Computed values

formula  symmetry  theory  result
Li$_3$AuS$_2$  Ibam  r2SCAN  Li rms displacement from equilibrium along a, ⟨u_a²⟩^(1/2), at 298 K 0.145 Å; root-mean-square displacement of lithium atoms along b at 298 K 0.142 Å; rms vibrational amplitude of lithium in the c direction at 298 K 0.134 Å; Au rms displacement from equilibrium along a, ⟨u_a²⟩^(1/2), at 298 K 0.113 Å; root-mean-square displacement of gold atoms along b at 298 K 0.112 Å; rms vibrational amplitude of gold in the c direction at 298 K 0.124 Å
Sr$_2$Ti$_4$O$_9$F$_2$  C2/m  r2SCAN  O rms displacement from equilibrium along a, ⟨u_a²⟩^(1/2), at 298 K 0.093 Å; root-mean-square displacement of oxygen atoms along b at 298 K 0.093 Å; rms vibrational amplitude of oxygen in the c direction at 298 K 0.097 Å; F rms displacement from equilibrium along a, ⟨u_a²⟩^(1/2), at 298 K 0.109 Å; root-mean-square displacement of fluorine atoms along b at 298 K 0.094 Å; rms vibrational amplitude of fluorine in the c direction at 298 K 0.097 Å